## Tl2LaBiSe4 (P2/m)
r2SCAN+rVV10 results
unit-cell volume: 245.0 Å³
number of atoms in the cell: 8
volume per atom: 30.63 Å³

## Cs2ZrSe3 (Cmcm)
r2SCAN results
volume of the unit cell (24 atoms): 912.3 Å³

## Sc2AsTe (R-3m)
LDA results
volume of the conventional unit cell (hexagonal axes, Z = 3): 258.3 Å³

## CuHgGe2P3As (P1)
r2SCAN results
cell volume: 168.5 Å³
number of atoms in the cell: 8